DFT results

At the r2SCAN+rVV10 level, Cd5 Se1 Te4 in I-4 shows a magnetic moment of 0.00 Bohr magnetons per atom.
According to r2SCAN+rVV10, Ca2Pd2CoNiP4 in C222 has a magnetic moment of 0.15 Bohr magnetons per atom.
According to DFT-r2SCAN, Ag2 Mn1 O6 Tl2 in C2/m has a magnetic moment of 0.00 Bohr magnetons per atom.
At the r2SCAN+U level, Mo17O24 in R-3 shows a magnetic moment of 0.00 Bohr magnetons per atom.